compound & space group & system & method & remark & result \\
\hline
Mg2AlSi2 & P4/mbm & - & r²SCAN & - & mean atomic volume 17.8 Å³ per atom \\
TaFe9Al2 & P4/mmm & - & r²SCAN & - & ρ_calc 8.29 g/cc \\
ordered RbZnAs0.5P0.5 & P-6m2 & vacant phosphorus site & HSE06 & further charges may be stable & transition level ε(1+/0) measured from the VBM 1.16 eV; transition level ε(1+/0) measured down from the CBM 0.02 eV \\
K3Yb(PO4)2 & C2/m & - & r²SCAN & - & E_above_hull 6 meV/atom; cohesive energy 5.16 eV atom⁻¹; ρ_calc 3.86 g/cc; energy of formation including the spin-orbit interaction -2.736 eV atom⁻¹ \\
SrCa2CdO4 & I4/mmm & - & HSE06 & - & formation energy -2.43 eV atom⁻¹ \\
NaInSiS4 & Cmcm & - & r²SCAN & - & DOS effective mass md* of the conduction band 0.43 mₑ; 300 K effective density of conduction-band states NC 7e+18 cm⁻³; spacing of the two lowest CBs 0.50 eV; hole effective mass 1.6 mₑ; hole DOS mass mdh 2.0 mₑ; 300 K effective density of valence-band states NV 7.2e+19 cm⁻³ \\
Na2Cr2TiS6 & C2/m & - & r²SCAN & - & average spin moment per Cr atom including induced moments 3 μB \\
Co3B7O13I & R3c & - & r²SCAN+U & - & vibrational free energy at 50 K 113 meV/atom; vibrational free energy at 100 K 112 meV/atom; vibrational free energy at 200 K 107 meV/atom; vibrational free energy at 298 K 97 meV/atom; vibrational free energy at 600 K 39 meV/atom; vibrational free energy at 1000 K -85 meV/atom \\
Pnma LaFeO3(100)/Pm-3m SrTiO3(110) junction & - & - & r²SCAN+rVV10 & - & separation work 2.90 J/m^2; shortest nearest-neighbor distance across the interface 1.91 angstrom; interface dipole 0.132 eV \\
FeNi5Zn4 & P4/mmm & - & r²SCAN & - & optical absorption per unit volume of a small spherical particle in water between 400 and 700 nm 21 μm²/μm³; optical absorption per unit volume of a small spherical particle in water between 700 and 1350 nm 4.7 μm²/μm³ \\
NbMoCu6 & P4/mmm & using the NbMoAl6 cell parameters & HSE06 & - & calculated bandgap energy 0.00 eV \\
V3W3Si2 & R32 & - & r²SCAN & - & shear modulus 153 GPa; Young's modulus 384 GPa \\
La6RuIr2Cl3 & C2/m & - & r²SCAN+rVV10 & - & unscreened Drude plasma energy 2.54 eV; lowest principal unscreened plasma frequency 0.74 eV; energy of the lowest plasmon mode 10.96 eV; solar absorptance of an opaque sample 60 %; visible light transmission (VLT) through a 10 nm film 47 %; spectral width of the hyperbolic regime 0.08 eV \\
HfCo4Ni & F-43m & - & r²SCAN & - & Hf 5d electron count per atom (filled states) 3.3; barycentre of the filled part of the Hf 5d band referenced to the Fermi energy -2.97 eV; Co 3d electron count per atom (filled states) 7.8; barycentre of the filled part of the Co 3d band referenced to the Fermi energy -2.97 eV; Ni 3d electron count per atom (filled states) 8.8; barycentre of the filled part of the Ni 3d band referenced to the Fermi energy -2.00 eV \\
TlFeSe2 & C2/m & - & r²SCAN+rVV10 shifted to the HSE06 gap & - & calculated blueshift of the absorption onset from the bandgap 0.30 eV; direct-transition absorption onset at α = 10 × 10⁴ cm⁻¹ 2.23 eV; direct optical absorption coefficient α at λ = 589 nm 4.4 per μm; limiting efficiency of a 0.5-micrometre-thick solar cell based on the direct absorption spectrum 19.3 % \\
Ti3TaAl8 & Amm2 & - & LDA & - & electronic density of states near the Fermi level (within about 0.4 eV) 0.453 states/eV per atom \\